Computed values

Compound, Symmetry, Case, Functional, Remark, Defect formation enthalpy with the Fermi energy at midgap [eV]
ordered GaSb0.25As0.75, #215, "magnesium substitutional on gallium (Mg_Ga), in the growth that favours it most", r²SCAN+rVV10 with HSE06 band edges, -, 0.62
antifluorite K2Te, -, "iodine substitutional on tellurium (I_Te), in the growth that favours it most", r²SCAN+rVV10 with HSE06 band edges, -, -0.53
CaMg2N2, #164, "lanthanum substitutional on calcium (La_Ca), in the growth that favours it most", r²SCAN with HSE06 band edges, further charges may be stable, 0.07
MgTiIrAl, #216, "hydrogen interstitial (H_i), in the growth that favours it most", r²SCAN with HSE06 band edges, -, 1.65
BaCaZnP2, #36, "lithium substitutional on calcium (Li_Ca), in the growth that favours it most", r²SCAN+rVV10 with HSE06 band edges, -, 0.54
cubic spinel ZnIn2O4, -, "native zinc interstitial (Zn_i), in the growth that favours it most", r²SCAN with HSE06 band edges, further charges may be stable, -1.16
wurtsalt ZnZrN2, -, "hydrogen interstitial (H_i), in the growth that favours it most", r²SCAN with HSE06 band edges, -, 0.87
Ti2O(PO4)2, #2, "silicon substitutional on titanium (Si_Ti), site 2i at 0.14 0.38 0.31, in the growth that favours it most", r²SCAN with HSE06 band edges, -, 0.33
CuGeAsS, #160, "antimony substitutional on germanium (Sb_Ge), in the growth that favours it most", r²SCAN with HSE06 band edges, further charges may be stable, 0.96
BaSb2Se4, #14, "selenium-site vacancy (V_Se), site 4e at 0.23 0.16 0.57, in the growth that favours it most", r²SCAN+rVV10 with HSE06 band edges, further charges may be stable, 0.93
Zn4BeS5, #119, "aluminum substitutional on beryllium (Al_Be), in the growth that favours it most", r²SCAN with HSE06 band edges, further charges may be stable, -0.22
Sr3Al2P4, #15, "oxygen substitutional on phosphorus (O_P), site 8f at 0.16 0.08 0.58, in the growth that favours it most", r²SCAN with HSE06 band edges, -, 1.06
Al2BiSb, #122, "carbon substitutional on antimony (C_Sb), in the growth that favours it most", r²SCAN+rVV10 with HSE06 band edges, -, 1.55
paracelsian-type SrGa2Si2O8, -, "phosphorus substitutional on silicon (P_Si), site 4e at 0.45 0.7 0.06, in the growth that favours it most", r²SCAN with HSE06 band edges, further charges may be stable, -0.45
InGa2As3, #9, "magnesium substitutional on gallium (Mg_Ga), site 4a at 0.5 0.25 -0.0, in the growth that favours it most", r²SCAN+rVV10 with HSE06 band edges, -, 0.42
defect chalcopyrite ZnAl2Te4, -, "tellurium-site vacancy (V_Te), in the growth that favours it most", r²SCAN+rVV10 with HSE06 band edges, further charges may be stable, 1.95
MgHf2O5, #63, "hydrogen interstitial (H_i), in the growth that favours it most", r²SCAN with HSE06 band edges, -, 0.92
SbSe2, #12, "bromine substitutional on selenium (Br_Se), site 4i at 0.35 0 0.4, in the growth that favours it most", r²SCAN+rVV10 with HSE06 band edges, further charges may be stable, 0.88
NaBS2O8, #13, "chlorine substitutional on oxygen (Cl_O), site 4g at 0.16 0.15 0.99, in the growth that favours it most", r²SCAN with HSE06 band edges, further charges may be stable, 2.64
Cu2In2Se3S, #5, "indium-on-copper antisite (In_Cu), in the growth that favours it most", r²SCAN with HSE06 band edges, further charges may be stable, 0.37
MgGa2SiAs4, I-42m, "Mg vacancy, in the growth that favours it most", r²SCAN with HSE06 band edges, -, 1.63
Cd(CH4N2S)2(SCN)2·2H2O, P-1, "In on Cd's site, in equilibrium with the phases into which the crystal would decompose", r²SCAN+rVV10 with HSE06 band edges, -, 1.20
CuScSb2S5, #36, "scandium-on-antimony antisite (Sc_Sb), site 4a at 0 0.35 0.78, in the growth that favours it most", r²SCAN+rVV10 with HSE06 band edges, -, 0.66
Ba3SrZn2W2O12, R3m, "Li on Sr's site, in the growth that favours it most", r²SCAN with HSE06 band edges, further charges may be stable, 1.34
FeSe2, Pa-3, "Br on Se's site, in the growth that favours it most", r²SCAN with HSE06 band edges, -, 1.51
ordered Hf0.5Ti0.5O2, #13, "titanium-site vacancy (V_Ti), in the growth that favours it most", r²SCAN with HSE06 band edges, -, 4.35
wurtzite-stannite Cu2HgSiSe4, -, "hydrogen interstitial (H_i), in the growth that favours it most", r²SCAN with HSE06 band edges, -, 1.45
tilasite (CaMg(AsO4)F), -, "manganese substitutional on magnesium (Mn_Mg), in the growth that favours it most", r²SCAN with HSE06 band edges, -, 0.30
AgZnGaTe3, #8, "aluminum substitutional on zinc (Al_Zn), in the growth that favours it most", r²SCAN+rVV10 with HSE06 band edges, -, 0.48
Pb4Zr3TiO12, #1, "aluminum substitutional on zirconium (Al_Zr), site 1a at 0.14 0.69 0.37, in the growth that favours it most", r²SCAN with HSE06 band edges, further charges may be stable, -0.03
Ba2BiSbO6, #148, "oxygen-site vacancy (V_O), in the growth that favours it most", r²SCAN with HSE06 band edges, -, 1.30
ZnBe3Se4, #215, "zinc-site vacancy (V_Zn), in the growth that favours it most", r²SCAN with HSE06 band edges, further charges may be stable, 0.35